We ran r²SCAN+rVV10 on ThNa₂As₂ in P-3m1, no. 164 and found that its energy above hull (E_hull) is 0.0 meV atom⁻¹, its cohesive energy of the solid is 3.98 eV/atom, its calculated density is 5.45 g/cm³ and its formation enthalpy with spin-orbit coupling is -1.034 eV/atom.
We ran HSE06 hybrid DFT on AgYS₂ in Pnma, no. 62 and found that its theoretical direct gap Eg^dir is 3.16 eV and its theoretical Eg^SOC is 3.15 eV.
We ran r2SCAN meta-GGA on YZnB5O10 in P21/c and found that its energy above hull (E_hull) is 0.0 meV atom⁻¹, its cohesive energy of the solid is 6.55 eV/atom and its calculated density is 4.04 g/cm³.
When alpha-titanium aluminum carbide 312 is calculated with r2SCAN meta-GGA, the average linear TEC at T = 1000 K is 8.4 ×10⁻⁶ K⁻¹ and the average linear TEC at T = 1300 K is 8.5 ×10⁻⁶ K⁻¹.
When Fm-3m RbI(100) on F-43m GaAs(110) is calculated with r²SCAN+rVV10, the work of interfacial separation is 0.204 J/m², the shortest film–substrate distance is 2.80 angstrom and the interface dipole barrier is -0.784 eV.
We ran r²SCAN+U+rVV10 on nickel formate dihydrate (C₂H₆NiO₆) in P2₁/c, no. 14 and found that its root-mean-square displacement of Ni along one axis at 0 K is 0.045 angstrom, its root-mean-square displacement of H along one axis at 0 K is 0.141 angstrom, its root-mean-square displacement of C along one axis at 0 K is 0.066 angstrom and its root-mean-square displacement of O along one axis at 0 K is 0.069 angstrom.
When Fe₂NaKCl₆ in C2/c, no. 15 is calculated with r²SCAN+U+rVV10, the cell volume per atom is 25.6 A^3/atom.
When IrRb₂Br₂Cl₄ in I4/mmm, no. 139 is calculated with r²SCAN+rVV10, the resistivity × MFP, worst axis is 58.0 ×10⁻¹⁶ Ω m² and the transport spin polarisation is -100 %.
When tantalum diboride (TaB₂) in Pmmn, no. 59 is calculated with BEEF-vdW, the frequency of the lowest Γ-point optical mode (negative values denote imaginary frequencies) is 145.3 cm^-1.
We ran r²SCAN+U+rVV10 on MnTl₂Br₃Cl in Immm, no. 71 and found that its n(Tl 6s) per atom summed over filled states is 2.0, its Tl 6s-band center vs. VBM (occupied states) is -3.46 eV, its n(Tl 6p) per atom summed over filled states is 0.8, its n(Mn 3d) per atom summed over filled states is 5.2, its Mn 3d-band center vs. VBM (occupied states) is -2.97 eV and its n(Br 4p) per atom summed over filled states is 5.5.
When InGeNbO₆ in P4₂nm, no. 102 (at T = 300 K) is calculated with r2SCAN meta-GGA, the intragranular κ_lat along the a axis (grain size 100 nm) is 7.4 W m⁻¹ K⁻¹, the b-axis lattice thermal conductivity of a single 100 nm grain is 7.4 W m⁻¹ K⁻¹ and the intragrain lattice thermal conductivity along c for a grain size of 100 nm is 6.5 W m⁻¹ K⁻¹.
We ran HISS+SOC on BaHfV2O8 in P-3m1 and found that its theoretical energy band gap is 5.57 eV.